DFT results

NbVRe2 (Fm-3m) | DFT-PBEsol | cell volume V (16 atoms) 236.6 Å³
ZnHg2Cd2Se4S (#8) | MACE-MPA-0 (machine-learned potential) | cell volume V (20 atoms) 564.2 Å³ | volume per atom 28.21 Å³